{"formula": "V6Mn5Fe", "sg": "Immm", "xc": "DFT-r2SCAN", "field gradient Vzz (Fe) [×10²¹ V/m²]": 0.25, "field gradient's asymmetry (Fe)": 0.28}
{"formula": "Zn2Pt3W", "sg": "P4/mmm", "xc": "DFT-r2SCAN", "field gradient Vzz (W) [×10²¹ V/m²]": 3.23, "field gradient's asymmetry (W)": 0.00, "field gradient Vzz (Zn) [×10²¹ V/m²]": -2.29, "field gradient's asymmetry (Zn)": 0.00, "quadrupole coupling size (Zn) [MHz]": 6.75, "highest NQR line (Zn) [MHz]": 2.03}
{"formula": "Nb4SnB2As", "sg": "P-6m2", "xc": "DFT-r2SCAN", "field gradient Vzz (Sn) [×10²¹ V/m²]": -27.7, "field gradient's asymmetry (Sn)": 0.00, "field gradient Vzz (B) [×10²¹ V/m²]": -0.02, "field gradient Vzz (As) [×10²¹ V/m²]": -4.54, "field gradient's asymmetry (As)": 0.00, "quadrupole coupling size (As) [MHz]": 34.2}
{"formula": "ZnRu2Y2", "sg": "Immm", "xc": "DFT-r2SCAN", "field gradient Vzz (Y) [×10²¹ V/m²]": -6.47, "field gradient's asymmetry (Y)": 0.69, "field gradient Vzz (Ru) [×10²¹ V/m²]": 4.09, "field gradient's asymmetry (Ru)": 0.76, "quadrupole coupling size (Ru) [MHz]": 45.5, "highest NQR line (Ru) [MHz]": 12.5}